First-principles data

## crystalline HfC on amorphous HfO$_2$, with 7 O/nm² at the interface
r2SCAN with HSE06 band edges results
remark: a learned potential made the glass; doubtful
barrier height Φ$_{Bp}$: 4.279 eV

## Zr$_3$Mg on amorphous HfO$_2$
r2SCAN with HSE06 band edges results
remark: a learned potential made the glass; doubtful
barrier height Φ$_{Bp}$: 4.476 eV

## amorphous Zr0.8Al0.2O1.9 on 4H-SiC
r2SCAN with hybrid band edges results
remark: a learned potential made the glass
valence band discontinuity (barrier for holes): 2.13 eV

## crystalline Os3Ta on amorphous Al2O3
r2SCAN with HSE06 band edges results
remark: a learned potential made the glass; doubtful
barrier height Φ$_{Bp}$: 3.891 eV